DFT results

scandium orthotantalate in P-4m2 by DFT (PBEsol) → cell volume (6 atoms) 62.54 Å³
Co<sub>2</sub>IrSi<sub>5</sub>Ti in P3m1 by optB88-vdW → cell volume 129.0 Å³, number of atoms in the cell 9, volume per atom 14.33 Å³